[r²SCAN] BiPtCa₄ [C2/c, #15]: states at the Fermi level = 0.60 per eV per atom
[r²SCAN] CaSnTeO6 [P312]: nearest neighbours (Te–O) = 1.94 Å, nearest neighbours (Sn–O) = 2.07 Å, nearest neighbours (Ca–O) = 2.40 Å
[r2SCAN with HSE06 band edges] beta-tin(II) tetraborate, indium atom occupying a tin lattice site (InSn): emission width at 300 K (electron capture at charge 0) = 0.77 eV
[r2SCAN+rVV10] MnCrTe4 [P2/m]: states at Fermi level with spin-orbit coupling = 0.29 per eV per atom
[r²SCAN] MnPd4 [I4/m], (101) surface, ending in Mn over Pd and, on the other side, ending in Pd over Pd, Pd and Pd: mean surface energy = 1.83 J/m², mean tensile surface stress averaged over directions = 1.3 N/m
[r2SCAN+U+rVV10] vanadium trichloride [P1̄, #2], at T = 300 K: median speed (heat carriers along the worst direction) = 1.4 km/s, median lifetime (heat carriers along the worst direction) = 14 ps
[HSE] Sn₀.₈₈₁Zr₀.₁₁₉O₂ [P4₂/mnm, #136], random alloy: calculated band gap with spin-orbit coupling = 3.24 eV, calculated gap bowing = -0.98 eV
[r²SCAN] CuAg₃F₆ [R3̄, #148]: electron mass (in the ab plane) = 15 m_e, electron mass (along c) = 36 m_e
[r²SCAN] Y₆C₂O₂N [C2/m, #12]: permittivity at 633 nm (ε1) = 4.6, permittivity at 633 nm (ε2) = 6.6
[r²SCAN] Ag₂IrY₃ [Cmmm, #65], 193Ir Mössbauer spectrum: isomer shift against Ir metal (Ir) = 1.86 mm/s
[r²SCAN] BaPtAl6 [P4/mmm]: shear modulus = 49.9 GPa, Young's modulus = 124 GPa, Poisson ratio = 0.24, density = 4.95 g/cm³, hydrostatic bulk modulus = 79.2 GPa, universal anisotropy index = 0.10
[r²SCAN] VHfBa₂S₆ [Fm3̄m, #225]: states at Fermi level with spin-orbit coupling = 0.58 per eV per atom